DFT results

Calculations on PbNb2O6 (space group No. 12) (+3% biaxial strain parallel to (001)) with r²SCAN yield a lowest optical phonon at the zone centre (negative if imaginary) of 44.40 cm⁻¹. Calculations on NbFeRh6 (space group P4/mmm) with r²SCAN yield an interband ε2 (3 eV) of 26 and an interband ε2 (5 eV) of 6.4. With r²SCAN, we obtain for Hg5S3Se2 (100) (space group No. 5) (film 4.7 angstroms in thickness) a surface electron affinity of 3.6 eV. With r²SCAN, we obtain for YScCu (space group No. 62) a shear modulus of 16.8 GPa, a Young's modulus of 46.6 GPa, a Poisson ratio of 0.38, a density of 4.91 g/cm³, a hydrostatic bulk modulus of 67.0 GPa and a universal anisotropy index of 20. Calculations on As2Se2S (space group No. 160) with r²SCAN with spin–orbit coupling (remark: The undoped crystal's own electrons and holes change the coefficient by 10 μV/K or more up to 10¹⁸ per cm³ at 600 K and up to 10¹⁹ at 900 K, and the second set's often at heavier doping and lower temperature too. Those values hang on the gap, and on giving electrons and holes the same relaxation time. r2SCAN usually makes a gap too narrow. HSE06 gives these bands a gap of 0.97 eV) yield a undoped Seebeck coefficient with scattering by density of states (600 K) of -512 μV/K and a undoped Seebeck coefficient with scattering by density of states (900 K) of -331 μV/K. Calculations on V_N in ScAl7N8 (space group No. 8) (on the 2a site, fractional coordinates 0.76, 0, 0.65) with HSE (remark: further charges may be stable) yield a zero phonon line (hole capture at charge 0) of 3.62 eV, a relaxation energy (hole capture at charge 0) of 0.67 eV, a mean phonon energy (hole capture at charge 0) of 73 meV, a lower bound on the Huang Rhys factor (hole capture at charge 0) of 9.2, a classical barrier to nonradiative capture (hole capture at charge 0) of 3.22 eV and an emission peak if radiative (hole capture at charge 0) of 2.95 eV. With r²SCAN with spin–orbit coupling, we obtain for conduction electrons in GeP7 (space group No. 14) (remark: The undoped crystal's own electrons and holes change the coefficient by 10 μV/K or more up to 10¹⁹ per cm³ at 900 K, and the second set's often at heavier doping and lower temperature too. Those values hang on the gap, and on giving electrons and holes the same relaxation time. r2SCAN usually makes a gap too narrow. HSE06 gives these bands a gap of 1.12 eV) a Seebeck coefficient at 300 K (doping 1e+18 per cm³) of -563 μV/K, a Seebeck coefficient at 300 K (doping 1e+19 per cm³) of -366 μV/K, a Seebeck coefficient at 300 K (doping 1e+20 per cm³) of -178 μV/K and a Seebeck coefficient at 300 K (doping 1e+21 per cm³) of -58 μV/K. With r²SCAN, we obtain for Y3PtZn3Ge2 (space group No. 189) a resistivity times mean free path along worst axis of 32.5 ×10⁻¹⁶ Ω m².